DFT results

compound; symmetry; functional; unit-cell volume (Z = 4) [Å³]
ScTaBC; No. 63; DFT (r2SCAN); 194.4